Calculated properties

Ge$_3$SiO$_8$ in P2/m, #10 by r2SCAN meta-GGA -> conventional cell volume 107.0 Å³, number of formula units Z 1
ScPS$_4$ in I$\bar{4}$, #82 by TPSS -> conventional cell volume (12 atoms) 290.4 Å³
fluorite-type CoSi$_2$ in Fm$\bar{3}$m, #225 by r2SCAN meta-GGA -> unit cell volume (12 atoms) 150.0 Å³
MgSc$_2$Hf in Cmmm, #65 by HSE06 hybrid DFT -> cell volume (8 atoms) 189.1 Å³
InGa$_4$As$_5$ in Imm2, #44 by SevenNet-l3i5 (machine-learned potential) -> volume of the unit cell 498.1 Å³, number of formula units Z 2
HfV$_6$Rh in P4/nmm, #129 by r2SCAN meta-GGA -> volume of the unit cell (Z = 6) 696.0 Å³
Ba$_4$S$_3$Cl$_2$ in Cmcm, #63 by r2SCAN meta-GGA -> unit cell volume (36 atoms) 1239 Å³, volume per atom 34.43 Å³
CsKGeCl$_6$ in F$\bar{4}$3m, #216 by r²SCAN+D3(BJ)-ATM -> unit cell volume (Z = 4) 995.6 Å³, volume per atom 27.66 Å³
InTe-I by DFT-LDA -> volume of the unit cell (16 atoms) 471.6 Å³
ZnP$_4$ in P2$_1$/c, #14 by r2SCAN meta-GGA -> cell volume V (10 atoms) 183.6 Å³
LaLuSc$_2$O$_6$ in P$\bar{3}$m1, #164 by DFT (PBEsol) -> unit cell volume (10 atoms) 138.8 Å³
BaAuAgSnGe in C2, #5 by PET-OMat-S (machine-learned potential) -> unit cell volume 255.4 Å³, number of formula units Z 2
SrWS$_4$ in I4$_1$/a, #88 by r2SCAN meta-GGA -> volume of the conventional unit cell 634.9 Å³, number of atoms in the cell 24, volume per atom 26.45 Å³
Y$_2$Au$_6$In in I4/mmm, #139 by r2SCAN meta-GGA -> volume of the unit cell 367.9 Å³, number of formula units Z 2, volume per atom 20.44 Å³
ZnSnSb$_2$ in I$\bar{4}$2d, #122 by DFT-LDA -> unit cell volume (Z = 4) 481.1 Å³, volume per atom 30.07 Å³
SmMn$_6$Sn$_6$ in P6/mmm, #191 by r2SCAN meta-GGA -> unit-cell volume (Z = 1) 261.0 Å³
PdIn$_2$I$_8$ in C2/m, #12 by optB86b-vdW -> unit cell volume 904.6 Å³, number of atoms in the cell 22
SrB$_4$O$_7$ in C2, #5 by r2SCAN meta-GGA -> unit cell volume 202.8 Å³, number of formula units Z 2
TaAs in I4$_1$md, #109 by DFT (PBEsol) -> volume of the unit cell 136.7 Å³, number of formula units Z 4
Mn$_3$P$_2$ in P$\bar{4}$m2, #115 by r2SCAN meta-GGA -> conventional cell volume 91.70 Å³, number of formula units Z 1, volume per atom 18.34 Å³
Sr2Li2HfSe5 in C2/m by r²SCAN+D3(BJ) -> unit cell volume 478.6 Å³, number of formula units Z 2
AgCd$_2$AlS$_4$ in Pmn2$_1$, #31 by PET-MAD-S 1.6 (machine-learned potential) -> unit cell volume (16 atoms) 372.4 Å³
Pd2Si5GeP4 in P1 by CHGNet 0.3.0 (machine-learned potential) -> conventional cell volume 213.7 Å³, number of formula units Z 1
C$_{20}$H$_{14}$N$_2$O$_8$ in P$\bar{1}$, #2 by optPBE-vdW -> unit cell volume 430.9 Å³, number of atoms in the cell 44